Computed values

InGa3As3Sb in Cm
functional: PBE
remark: doubtful: it includes the strain energy of another functional's geometry
formation energy per atom: -0.2 eV per atom

Ni3Zn2 intermetallic in I4/mmm, no. 139
functional: r2SCAN
formation energy per atom: -0.2 eV per atom

Zr2AlN (zirconium aluminum nitride) in P6_3/mmc, no. 194
functional: r2SCAN
formation energy per atom: -1.2 eV per atom

Li3Y4Ir2I6 (lithium yttrium iridium iodide) in Pm, no. 6
functional: r2SCAN+rVV10
formation energy per atom: -1.2 eV per atom

Bi2Hg5Si4F36 in P-3m1, no. 164
functional: HSE06+D3
formation energy per atom: -2.3 eV per atom

CsKF2 (cesium potassium fluoride) in Fm-3m, no. 225
functional: r2SCAN+rVV10
formation energy per atom: -2.8 eV per atom

SrAuSn3 intermetallic in P4/nmm, no. 129
functional: PBEsol
formation energy per atom: -0.4 eV per atom

VAlNAs in P3m1
functional: MACE-MPA-0 (machine-learned potential)
remark: doubtful: it relaxed to a cell whose proportions differ from the given one's by over 8%
formation energy per atom: -0.4 eV per atom

Sr3Hg3Pb2Bi intermetallic in P3m1, no. 156
functional: r2SCAN
formation energy per atom: -0.6 eV per atom

CaFe2P2 (calcium iron phosphide) in I4/mmm, no. 139, ISPIN = 1
functional: r2SCAN
formation energy per atom: -0.7 eV per atom

ScTiC2 (scandium titanium carbide) in R-3m, no. 166
functional: r2SCAN
formation energy per atom: -0.6 eV per atom

BiSi2BO4(BO3)2 in C2, no. 5
functional: r2SCAN
formation energy per atom: -2.5 eV per atom

Mg6SbPN2 in I4/mmm
functional: r2SCAN
formation energy per atom: -0.8 eV per atom

KAgH2O2 in Pm, no. 6
functional: PBE+D3(BJ)
remark: doubtful: it relaxed to a cell whose proportions differ from the given one's by over 8%
formation energy per atom: -0.9 eV per atom

PdCuSn2 in P-3m1
functional: PBEsol
formation energy per atom: -0.3 eV per atom

Sr2CaTeO6 in I4/m, no. 87
functional: r2SCAN
formation energy per atom: -2.6 eV per atom

iodine monochloride (ICl) in Aem2, no. 39
functional: r2SCAN+D4
formation energy per atom: -0.2 eV per atom
experiment: ICl (P21/c): formation enthalpy -8.4 kcal/mol, or -0.182 eV/atom (298 K)

KNaCa2Cl6 (potassium sodium calcium chloride) in R3, no. 146
functional: r2SCAN
formation energy per atom: -2.5 eV per atom

pyrite-type palladium diarsenide
functional: r2SCAN
formation energy per atom: -0.3 eV per atom

CaCd2Br6 (calcium cadmium bromide) in P-31m, no. 162
functional: r2SCAN+rVV10
formation energy per atom: -1.5 eV per atom

B8PN7 in P3m1
functional: LDA
remark: doubtful: it includes the strain energy of another functional's geometry
formation energy per atom: -1.2 eV per atom

Au2SnBr6 (gold tin bromide) in Fddd, no. 70
functional: r2SCAN+rVV10
formation energy per atom: -0.4 eV per atom

LiSiF5 in C2/c, no. 15
functional: r2SCAN+rVV10
formation energy per atom: -3.4 eV per atom

CaSnAsBr3 in P3m1
functional: r2SCAN+rVV10
formation energy per atom: -1.3 eV per atom

InGa7Al2As10 (indium gallium aluminum arsenide) in Pm, no. 6
functional: PET-OMat-S (machine-learned potential)
formation energy per atom: -0.3 eV per atom

Nb2AsTe2 in R-3m
functional: r2SCAN+rVV10
formation energy per atom: -0.5 eV per atom

CsAu2Zn2 intermetallic in I4/mmm, no. 139
functional: r2SCAN+rVV10
formation energy per atom: -0.1 eV per atom

Pd2ZrSi2 (palladium zirconium silicide) in I4/mmm, no. 139
functional: PBEsol
formation energy per atom: -0.9 eV per atom

Ac2CoNpO6 (actinium cobalt neptunium oxide) in P2_1/c, no. 14
functional: r2SCAN
formation energy per atom: -3.1 eV per atom

CrPb2 intermetallic in P6_222, no. 180
functional: SevenNet-l3i5 (machine-learned potential)
formation energy per atom: 0.5 eV per atom

LaAuSn intermetallic in P6_3mc, no. 186
functional: SevenNet-0 (machine-learned potential)
formation energy per atom: -0.9 eV per atom

hafnium diselenide (HfSe2) in R-3m, no. 166
functional: HSE06+D3
formation energy per atom: -1.5 eV per atom